Simulation summary

Compound	Space group	Functional	Elastic stiffness C44 [GPa]	Elastic stiffness C55 [GPa]	Elastic stiffness C66 [GPa]
Hf3Ir2Zn intermetallic	No. 65	r²SCAN	71.1	74.6	50.1